1. monoclinic In2CdCu2Se5 in Cm, evaluated at temperature T = 300 K: r²SCAN+rVV10 lattice contribution to the thermal conductivity along a within one grain of size 100 nm 1.9 W/(m K), b-axis lattice thermal conductivity of a single 100 nm grain 2.5 W/(m K), lattice contribution to the thermal conductivity along c within one grain of size 100 nm 1.9 W/(m K)
2. NiSn4 in Fddd: r²SCAN product of resistivity and electron mean free path along the least favourable axis 19.3 ×10⁻¹⁶ Ω m²
3. monoclinic SnTi2Ca2O8 in C2/m, -1.5% [001] uniaxial strain: HSE06 (remark: doubtful) electron band mass 2.00 m₀
4. cubic SnNi4U in F-43m, (100) slab, outermost layer a half layer of U, subsurface 2 Ni: r²SCAN γ_surf 1.40 J/m2